Crystal, Space group, Functional, Unit cell volume [Å³], Number of atoms in the cell
W2Ru3Ni, Cm, PBEsol, 165.3, 12